When orthorhombic Sr2Pb2CuFeO6 (Pnc2, no. 30) is calculated with r2SCAN+U, the net magnetic moment is 0.00 μB/formula unit.
When orthorhombic titanium molybdenum nitride (TiMoN2) (Pmm2, no. 25) is calculated with OFR2, the net magnetic moment is 0.00 μB/formula unit.
We ran DFT-r2SCAN on rhombohedral intermetallic Ca2Ir3Be (R-3m, no. 166) and found that its net magnetic moment is 0.55 μB/formula unit.
When Ag2TaNbS4 (P3m1) is calculated with r2SCAN+rVV10, the net magnetic moment is 0.00 μB/formula unit.
We ran DFT-PBE on L12 Fe3Ga and found that its net magnetic moment is 6.99 μB/formula unit.
When HfMn2 (P63/mmc) is calculated with DFT-PBE (remark: other calculations of this phase find no net moment), the net magnetic moment is 0.94 μB/formula unit.
When trigonal zinc rhodium fluoride (ZnRhF6) (P-3, no. 147) is calculated with optPBE-vdW (remark: another spin order may be lower), the net magnetic moment is 1.00 μB/formula unit.
We ran r2SCAN+D4 on orthorhombic ThTeO4 (Pca21, no. 29) and found that its net magnetic moment is 0.00 μB/formula unit.